First-principles data

[r²SCAN] orthorhombic Ti5Ge4 (space group Pnma, No. 62), temp. 300 K: ω at 50% κph accumulation (100 nm grains) = 80 cm⁻¹, ω at 90% κph accumulation (100 nm grains) = 173 cm⁻¹